We ran r²SCAN+U on Li3CoF5 (P3) and found that its cell volume is 251.9 Å³ and its number of formula units Z is 3.
When CoPd₂Ni₂ (R3m, rhombohedral) is calculated with PBEsol, the unit cell volume (hexagonal axes) is 184.2 Å³ and the number of formula units Z is 3.